DFT results

DFT-r2SCAN gives NdNiAl [P-62m] a highest phonon frequency of 322 cm-1, a mean phonon frequency of 157 cm-1, a Debye temperature of the mean phonon frequency of 301 K, a widest phonon gap of 39 cm-1, a zero point energy of 29.2 meV/atom and an isochoric specific heat at 298 K of 0.308 J/(g K).
DFT-HSE06 gives GeB2As4O11 [C2] a calculated least direct gap of 5.45 eV, a calculated band gap with spin-orbit coupling of 5.32 eV, a density of 3.33 g/cm³ and an energy above competing phases of 25 meV/atom.